First-principles data

LiYbTe<sub>2</sub> [R-3m, rhombohedral] by GGA-PBEsol -> unit-cell volume (hexagonal axes, Z = 3) 320.6 Å³, volume per atom 26.72 Å³
BaNbVO6 [Pc] by r²SCAN -> unit-cell volume (Z = 2) 243.5 Å³, volume per atom 13.53 Å³
Mg<sub>2</sub>Rh<sub>3</sub>Sb [Cmmm, orthorhombic] by r²SCAN -> unit-cell volume (Z = 4) 370.3 Å³, volume per atom 15.43 Å³
Ta<sub>3</sub>W<sub>4</sub>Mo [Pmm2, orthorhombic] by GGA-PBEsol -> unit-cell volume (Z = 1) 132.7 Å³, volume per atom 16.59 Å³
MnSi [Pm-3m, cubic] by r2SCAN-L -> unit-cell volume (Z = 1) 21.40 Å³
ZrWO<sub>5</sub> [Pm, monoclinic] by GGA-PBEsol -> unit-cell volume (7 atoms) 95.87 Å³, volume per atom 13.70 Å³
Cu<sub>2</sub>ZrGa [Fm-3m, cubic] by r²SCAN -> unit-cell volume 236.0 Å³, number of formula units Z 4
RbK₂Bi [No. 225] by r²SCAN -> unit-cell volume (Z = 4) 654.8 Å³
GeS<sub>2</sub> [Pnnm, orthorhombic] by vdW-DF2 -> unit-cell volume (6 atoms) 150.0 Å³
Li<sub>2</sub>Mg<sub>3</sub>Ni<sub>2</sub>AlO<sub>8</sub> [P-1, triclinic] by r2SCAN+U -> unit-cell volume (Z = 1) 140.5 Å³
Rb<sub>2</sub>LiInF<sub>6</sub> [Fm-3m, cubic] by r²SCAN -> unit-cell volume (40 atoms) 588.4 Å³
Zr<sub>2</sub>MnSi<sub>2</sub> [C2/m, monoclinic] by r2SCAN+rVV10 -> unit-cell volume 322.9 Å³, number of formula units Z 4
HfZr3CN3 [Amm2] by PET-MAD-S 1.6 (machine-learned potential) -> unit-cell volume 196.1 Å³, number of atoms in the cell 16
CaMgAu<sub>2</sub> [P4/mmm, tetragonal] by r²SCAN -> unit-cell volume 82.18 Å³, number of atoms in the cell 4
GaSb [Pa-3] by PET-MAD-S 1.6 (machine-learned potential) -> unit-cell volume (16 atoms) 425.8 Å³
InAlN<sub>2</sub> [P-6m2, hexagonal] by PET-OMAD-S+D3(BJ) (machine-learned potential) -> unit-cell volume 49.33 Å³, number of formula units Z 1, volume per atom 12.33 Å³
VTcI<sub>6</sub> [Cc, monoclinic] by r2SCAN+rVV10 -> unit-cell volume 1152 Å³, number of atoms in the cell 32, volume per atom 36.00 Å³
P<sub>2</sub>Se<sub>3</sub> [P-3m1, trigonal] by MACE-MPA-0+D3(BJ) (machine-learned potential) -> unit-cell volume (5 atoms) 105.0 Å³, volume per atom 21.00 Å³
KPdHfF<sub>7</sub> [Pnna, orthorhombic] by r²SCAN -> unit-cell volume 573.6 Å³, number of atoms in the cell 40
triclinic Ba$_{12}$O$_{36}$RhSr$_5$U$_6$ [No. 2] by HSE -> unit-cell volume (Z = 1) 1019 Å³
ZrV<sub>2</sub>O<sub>6</sub>H<sub>2</sub> [P-3m1, trigonal] by PBE+D3(BJ) -> unit-cell volume 161.0 Å³, number of atoms in the cell 11
RuSi [R-3m, rhombohedral] by GGA-PBEsol -> unit-cell volume (hexagonal axes, Z = 3) 74.02 Å³
NbS [P-6m2, hexagonal] by HISS -> unit-cell volume (Z = 1) 30.28 Å³
Li<sub>2</sub>LuAsS [P3m1, trigonal] by r²SCAN -> unit-cell volume 93.75 Å³, number of atoms in the cell 5
GeO [Fm-3m, cubic] by r²SCAN -> unit-cell volume 105.8 Å³, number of atoms in the cell 8, volume per atom 13.23 Å³
CeFeNi<sub>4</sub> [Cmmm, orthorhombic] by r²SCAN -> unit-cell volume 166.4 Å³, number of atoms in the cell 12
Ga<sub>3</sub>AlP<sub>4</sub> [R3m, rhombohedral] by GGA-PBEsol -> unit-cell volume (hexagonal axes) 484.4 Å³, number of formula units Z 3, volume per atom 20.18 Å³
Al<sub>4</sub>TiO<sub>8</sub> [C2/m, monoclinic] by r²SCAN -> unit-cell volume (26 atoms) 264.4 Å³
Pb3P6O6N8 [P-3] by r²SCAN -> unit-cell volume 285.0 Å³, number of atoms in the cell 23
Pb<sub>3</sub>RuFe<sub>2</sub>O<sub>9</sub> [P4/mmm, tetragonal] by r²SCAN (remark: doubtful) -> unit-cell volume (15 atoms) 180.3 Å³, volume per atom 12.02 Å³
CsCl-type CaTl [Pm-3m, cubic] by GGA-PBE -> unit-cell volume 59.52 Å³, number of atoms in the cell 2
half-Heusler DyPtSb by PET-OMat-S (machine-learned potential) -> unit-cell volume 288.9 Å³, number of formula units Z 4